Calculated properties

Q: What does PBEsol give for HfMn2Si2 (space group I4/mmm)?
A: The spin-resolved plasma frequency (majority channel) is 3.4 eV, the Fermi-level DOS of majority-spin electrons is 0.22 per eV per atom, the EPC constant λ (majority spin) is 0.22, the spin-resolved λ_tr for the majority channel is 0.24, the ħω_p (minority spin) is 2.2 eV and the minority-spin DOS at E_F is 0.16 per eV per atom.